Simulation summary

Q: What does r2SCAN give for VMn2Ge3 (space group Cmmm)?
A: The unit cell volume is 191.6 Å³, the number of atoms in the cell is 12 and the volume per atom is 15.97 Å³.

Q: What does HSE06 give for tetragonal Pd5SiTi (space group P4/mmm)?
A: The conventional cell volume is 103.8 Å³, the number of formula units Z is 1 and the volume per atom is 14.83 Å³.

Task: estimate the r2SCAN+rVV10 result for cubic Br6H8P2Re (space group Fm-3m).
Answer: unit-cell volume 1273 Å³, number of atoms in the cell 68 and volume per atom 18.72 Å³

Task: estimate the PBE result for Ge2SiN4 (space group Cc).
Answer: unit-cell volume 307.5 Å³ and number of atoms in the cell 28

Task: estimate the r2SCAN+rVV10 result for triclinic Tm2(C2O4)3·6H2O (space group P-1).
Answer: unit cell volume (Z = 1) 355.7 Å³

Q: What does r2SCAN+rVV10 give for β-Mg3Sb2?
A: The volume of the conventional unit cell (Z = 16) is 2336 Å³.

Q: What does r2SCAN give for orthorhombic I2K (space group Cmme)?
A: The unit cell volume (12 atoms) is 536.9 Å³.

Q: What does HSEsol give for Ag2Br3 (space group P-1)?
A: The unit cell volume is 268.2 Å³, the number of formula units Z is 2 and the volume per atom is 26.82 Å³.